First-principles data

HfZr2Pt4Sb4 in I-42m, at 600 K | r²SCAN | lattice thermal conductivity (a) 4.0 W/(m K) | lattice thermal conductivity (b) 4.0 W/(m K) | lattice thermal conductivity (c) 3.9 W/(m K)
Mn3VZr2 in #194 | r²SCAN | log moment slope with log volume 1.64 | hydrostatic bulk modulus 76.5 GPa